First-principles data

ordered In0.75Al0.25P0.75As0.25 in Aem2 | PET-MAD-S 1.6 (machine-learned potential) | cell volume (32 atoms): 797.2 Å³
CrO5Ti2 in C2/c | hybrid DFT (HSE06) | unit cell volume: 333.8 Å³ | number of formula units Z: 4
C5Ge3Nb2 in R3m | revPBE | unit-cell volume (hexagonal axes): 408.1 Å³ | number of atoms in the cell: 30
As3NPd2 in P21 | PET-MAD-S 1.6 (machine-learned potential) | cell volume V (12 atoms): 196.4 Å³ | volume per atom: 16.37 Å³
CCrHfN in P3m1 | MACE-MPA-0 (machine-learned potential) (remark: not the ground state) | unit cell volume (4 atoms): 41.98 Å³
C13H11Cl3O2S4Zn in P-1 | r2SCAN+rVV10 | unit cell volume (68 atoms): 894.2 Å³
LiO8Sb3 in C2/c | DFT (r2SCAN) | volume of the conventional unit cell: 537.1 Å³ | number of atoms in the cell: 48 | volume per atom: 11.19 Å³
CuLiO2 in P21/c | DFT (r2SCAN) | unit-cell volume: 141.9 Å³ | number of formula units Z: 4 | volume per atom: 8.870 Å³
Al3As4B2GaP2 in Cm | DFT (PBE) | unit cell volume: 458.4 Å³ | number of formula units Z: 2
ordered PbSn0.75Ge0.25 in P-43m | DFT (r2SCAN) | unit cell volume (8 atoms): 295.4 Å³
CuSb2U in P4/nmm | DFT (r2SCAN) | cell volume V: 184.5 Å³ | number of atoms in the cell: 8
α-Bi2O11Ti4 | DFT (r2SCAN) | cell volume V (68 atoms): 836.4 Å³
LuNaTe2 in P63/mmc | r2SCAN+rVV10 | cell volume V: 246.2 Å³ | number of formula units Z: 2 | volume per atom: 30.77 Å³
CuSiV2 in Ama2 | DFT (PBEsol) | volume of the conventional unit cell: 201.1 Å³ | number of atoms in the cell: 16 | volume per atom: 12.57 Å³
MoO3 in Pc | r2SCAN+rVV10 | volume of the conventional unit cell: 207.2 Å³ | number of atoms in the cell: 16
pyrochlore Bi2Ir2O7 | r2SCAN+rVV10 | volume of the unit cell (Z = 8): 1094 Å³
LiO8V3 in P21/m | revPBE | cell volume (Z = 2): 298.8 Å³ | volume per atom: 12.45 Å³
InN3Ti3 in Pmmn | DFT (r2SCAN) | cell volume V (14 atoms): 170.4 Å³
UNi2P2O10 in P-1 | HISS | cell volume V: 186.7 Å³ | number of atoms in the cell: 15
HfRh6Ta in P4/mmm | HISS+SOC | volume of the unit cell: 115.4 Å³ | number of atoms in the cell: 8
GaSn in P63mc | r2SCAN+SOC | unit-cell volume: 113.6 Å³ | number of formula units Z: 2
B3Ta5 in Cmcm | DFT (r2SCAN) | unit cell volume (Z = 4): 414.4 Å³
AuFr5O2Te in P4/mmm | r2SCAN+rVV10 | cell volume (Z = 1): 360.9 Å³ | volume per atom: 40.10 Å³
ClZr in R-3m | rev-vdW-DF2 | unit-cell volume (hexagonal axes): 269.5 Å³ | number of atoms in the cell: 12